Within r2SCAN, Ge4 Ni1 Pt3 Ti4 (space group P-43m) is found to have a conventional cell volume of 202.4 Å³, a number of formula units Z of 1 and a volume per atom of 16.87 Å³. Ca2 O1 Sn1 Sr1 (space group P4/mmm) was studied in r2SCAN, where its conventional cell volume (5 atoms) equals 120.2 Å³. YSiTe3 (space group R-3) was studied in r²SCAN+rVV10, where its conventional cell volume (hexagonal axes, Z = 6) equals 993.3 Å³. LiAgHgGeSe4 (space group I-4) was studied in r²SCAN+rVV10, where its conventional cell volume (16 atoms) equals 401.6 Å³ and its volume per atom equals 25.10 Å³. Within PET-MAD-S 1.6 (machine-learned potential), Mo1 Pt3 Zn2 (space group P4/mmm) is found to have a conventional cell volume of 87.19 Å³ and a number of formula units Z of 1. Within MACE-MPA-0 (machine-learned potential), Ag1 Au6 Fe2 (space group C2/m) is found to have a conventional cell volume of 303.0 Å³, a number of formula units Z of 2 and a volume per atom of 16.83 Å³. Within HSE06, Sc5SiSeS3 (space group Cm) is found to have a conventional cell volume (Z = 2) of 372.8 Å³. Within r²SCAN+rVV10, Bi1 In3 Te6 (space group P21/m) is found to have a conventional cell volume of 731.8 Å³ and a number of atoms in the cell of 20.